Compound, Symmetry, Theory, Result
Sc₂Co, "I4/mcm, tetragonal", r2SCAN, net moment per formula unit 0.00 μB
MnFe, "Pmma, orthorhombic", r2SCAN, magnetic moment 0.00 μB/formula unit